Simulation summary

According to r²SCAN, TaMo₆ (R3̄m, no. 166) has a volume of the unit cell (hexagonal axes, Z = 3) of 334.3 Å³.

According to LDA, Ag₂AuZn₃ (R3̄m, no. 166) has a conventional cell volume (hexagonal axes, 18 atoms) of 269.8 Å³.

At the PET-OMat-S (machine-learned potential) level, Mn₄FeCoAl₆ (Amm2, no. 38) shows a unit cell volume of 297.9 Å³ and a number of formula units Z of 2.

According to r²SCAN, Zr3TiTa16N24 (P312) has a volume of the unit cell of 492.8 Å³ and a number of atoms in the cell of 44.

At the MACE-MPA-0 (machine-learned potential) level, eta-AuSn₄ (Ccce, no. 68) shows a unit cell volume (20 atoms) of 524.0 Å³.

At the r²SCAN level, GdDyCu₂O₂S₂ (P4mm, no. 99) shows a unit cell volume of 122.0 Å³, a number of formula units Z of 1 and a volume per atom of 15.25 Å³.

At the PBEsol level, ScIr₂RhB₂ (Cmmm, no. 65) shows a volume of the conventional unit cell (Z = 2) of 151.3 Å³.

According to r²SCAN, SrMgPd (P6̄2m, no. 189) has a unit cell volume of 224.5 Å³ and a number of atoms in the cell of 9.

At the r²SCAN level, La₂HfO₅ (Pnma, no. 62) shows a cell volume of 497.3 Å³, a number of atoms in the cell of 32 and a volume per atom of 15.54 Å³.

At the HSE06 level, Lu2Mg (P63/mmc) shows a unit cell volume of 169.1 Å³ and a number of atoms in the cell of 6.

According to r²SCAN, Li₂ZnSnS₄ (Pc, no. 7) has a unit cell volume (16 atoms) of 342.9 Å³ and a volume per atom of 21.43 Å³.

At the r²SCAN+rVV10 level, Sr2Bi2O7 (Imma) shows a unit cell volume of 659.6 Å³, a number of atoms in the cell of 44 and a volume per atom of 14.99 Å³.

According to PBEsol, KSF (P3̄m1, no. 164) has a unit-cell volume (9 atoms) of 122.0 Å³.

At the Vashishta (force field) level, indium monophosphide shows a volume of the conventional unit cell of 202.1 Å³, a number of formula units Z of 4 and a volume per atom of 25.26 Å³.

At the r²SCAN+rVV10 level, Zn2In2Al7P9 (Imm2) shows a volume of the conventional unit cell (40 atoms) of 854.0 Å³.

According to SevenNet-l3i5+D3(BJ) (machine-learned potential), Li₂MgNb₂O₇ (I4/mmm, no. 139) has a cell volume of 279.6 Å³ and a number of formula units Z of 2.

According to PBEsol+D3(BJ), fluorite CdF2 (Fm-3m) has a volume of the unit cell of 153.1 Å³, a number of atoms in the cell of 12 and a volume per atom of 12.76 Å³.

At the PET-OMAD-S (machine-learned potential) level, ZrTiGe4 (F222) shows a unit cell volume (24 atoms) of 399.6 Å³ and a volume per atom of 16.65 Å³.

According to MACE-MPA-0 (machine-learned potential), Sc₂MnRh₃ (Cmmm, no. 65) has a unit cell volume (12 atoms) of 188.3 Å³.

At the r²SCAN level, Ba₄Mg₄Ag₄AlGa₃ (R3m, no. 160) shows a unit-cell volume (hexagonal axes) of 1377 Å³, a number of atoms in the cell of 48 and a volume per atom of 28.68 Å³.

According to r²SCAN, Ag₄AuBi (Pmma, no. 51) has a unit cell volume (12 atoms) of 243.8 Å³.

At the PBE level, LaSc₂In₂N₅ (R3m, no. 160) shows a unit cell volume (hexagonal axes, Z = 3) of 402.8 Å³.

According to SevenNet-l3i5 (machine-learned potential), MnCoTe₂ (Pmma, no. 51) has a unit cell volume (8 atoms) of 139.7 Å³.

At the PET-MAD-S 1.6+D3(BJ) (machine-learned potential) level, Cd₄S₂TeSe (Pm, no. 6) shows a unit-cell volume of 447.8 Å³ and a number of formula units Z of 2.

According to r²SCAN, LaZnAuAg (R3m, no. 160) has a unit cell volume (hexagonal axes) of 268.6 Å³ and a number of atoms in the cell of 12.

At the r²SCAN level, Y3Si2S8At (C2/c) shows a unit cell volume (Z = 4) of 1277 Å³ and a volume per atom of 22.81 Å³.

At the AM05 level, SnCSi3 (Cm) shows a unit cell volume of 358.5 Å³ and a number of atoms in the cell of 20.

According to PBE, MnCoNiSb (F-43m) has a unit cell volume of 218.9 Å³, a number of atoms in the cell of 16 and a volume per atom of 13.68 Å³.

At the PET-OMat-S (machine-learned potential) level, TiCo2CuGa2 (Amm2) shows a volume of the conventional unit cell of 155.1 Å³ and a number of formula units Z of 2.

According to LDA, CuSiN₂ (P6̄m2, no. 187) has a cell volume (Z = 1) of 41.10 Å³.

At the LDA+U level, PdCoO₂ delafossite shows a cell volume (hexagonal axes, Z = 3) of 116.6 Å³ and a volume per atom of 9.715 Å³.

At the r²SCAN level, Hf₂AlGe₄ (P4̄m2, no. 115) shows a volume of the conventional unit cell of 130.3 Å³ and a number of atoms in the cell of 7.